According to DFT (r2SCAN), InAlPAs (space group Cc) has a theoretical band gap of 1.8 eV.
According to DFT (r2SCAN), CaCoZn11 (space group C2/m) has a states at the Fermi level of 0.35 per eV per atom.
According to DFT (PBEsol), the (010) surface of LaY2ScO6 (space group Cm) (3.7 Å film) has a surface electron affinity of 1.5 eV.
According to r2SCAN+SOC, Fe2CoNi8 (space group C2/m) has a spin magnetisation of 1.30 T.